Within PBEsol on HSE06 bands+SOC, electrons as charge carriers in CuAu-ordered Ga0.5Al0.5As [P-4m2, no. 115] is found to have a multivalley density of states effective mass (300 K) of 0.29 mₑ, an effective DOS at room temperature of 0.39 ×10¹⁹ per cm³, a S (model, 1e18 cm⁻³, 300 K) of -290 uV/K, a modelled peak thermoelectric power factor at room temperature of 30 μW/(cm K²), an electronic part of the relative permittivity (ε_el) of 9.50 and a static dielectric constant of 11.5.